When the (0001) surface of ErPd3Zn2 in P-3m1 is calculated with DFT-r2SCAN, the work function is 4.57 eV.

We ran DFT-r2SCAN on BCd<sub>3</sub>O<sub>7</sub>P in Pna2<sub>1</sub>, #33 and found that its ferroelectric switching barrier (upper bound) is 278 meV/atom, its upper bound to the double-well depth of the polar distortion is 278 meV/atom, its intrinsic coercive field E<sub>c</sub> (upper bound) is 112 MV/cm and its excess energy of the non-polar reference phase over the polar crystal is 278 meV/atom.

We ran r2SCAN+rVV10 on Fm-3m lead(111)/P-4m2 HgCdTe<sub>2</sub>(100) [zincblende (110)], lattice match 2 and found that its shortest interfacial contact distance is 2.93 Å and its interface dipole is -1.09 eV.

We ran r2SCAN+rVV10 with HSE06 band edges on a barium-on-rubidium substitution (Ba<sub>Rb</sub>) in rubidium strontium thorium sulfide (Rb<sub>2</sub>SrThS<sub>4</sub>) in P2/m, #10 (site 1e at 0.5 0.5 0, in the growth that favours it most) (remark: further charges may be stable) and found that its defect formation enthalpy with the Fermi energy at midgap is -1.04 eV.

When indium rhodium sulfide (InRh<sub>3</sub>S<sub>6</sub>) in I4<sub>1</sub>/amd, #141 is calculated with r2SCAN+rVV10, the shear modulus is 34 GPa and the modulus of elasticity in tension is 91 GPa.

When a beryllium vacancy defect (Vac<sub>Be</sub>) in As<sub>4</sub>Be<sub>2</sub>SiSn in I-4, #82 (site 2c at 0 0.5 0.25, in the growth that favours it most) is calculated with r2SCAN with HSE06 band edges (remark: further charges may be stable), the defect formation enthalpy with the Fermi energy at midgap is 1.46 eV.

We ran DFT-HSE06 on Co<sub>2</sub>Gd<sub>2</sub>GeSi<sub>5</sub> in Amm2, #38 and found that its calculated electronic band gap is 0.00 eV.

When a dilute Sn solute in orthorhombic TiNiSi in Pnma is calculated with DFT-r2SCAN (remark: it replaces Si), the solution enthalpy at the solid solubility limit is 1.28 eV and the misfit volume ΔV is 10.4 Å³ per solute atom.

We ran r2SCAN+rVV10 on the (100) surface plane of IrRh<sub>2</sub>Zn intermetallic in I4/mmm, #139 (7.6 Å film) and found that its DOS near E<sub>F</sub> (about ±0.2 eV) is 1.021 states/eV per atom.

When an antimony-on-tellurium substitution (Sb<sub>Te</sub>) in barium telluride (BaTe<sub>3</sub>) in P-42<sub>1</sub>m, #113 (site 2c at 0 0.5 0.12) is calculated with DFT-HSE06, the ε(+/0) − E<sub>v</sub> is 0.41 eV, the E<sub>c</sub> − ε(+/0) is 1.09 eV, the ε(0/-) − E<sub>v</sub> is 0.63 eV and the E<sub>c</sub> − ε(0/-) is 0.87 eV.

When Cu<sub>2</sub>MnSiTe<sub>4</sub> in I-42m, #121 is calculated with r2SCAN+rVV10 and PBEsol+U (remark: signs depend on the cell's orientation), the piezoelectric polarisation per unit strain, e<sub>14</sub> is 0.05 C/m2 and the piezoelectric polarisation per unit strain, e<sub>36</sub> is 0.03 C/m2.

We ran rVV10 on BrCl<sub>2</sub>Sb in P1, #1 and found that its minimum optical phonon frequency ω<sub>min</sub> at the Γ point (imaginary modes negative) is 48.95 1/cm.